Calculated properties

tetragonal PdPt6Zn [P4/mmm, #123]
functional: DFT-r2SCAN
distance to the convex hull: 5 meV per atom
crystal binding energy relative to isolated atoms: 5.17 eV/atom
N(E_F): 1.00 per eV per atom
bare Sommerfeld coefficient: 18.88 mJ/(mol K²)
calculated density: 18.62 g/cm3
formation enthalpy with spin-orbit coupling: -0.195 eV/atom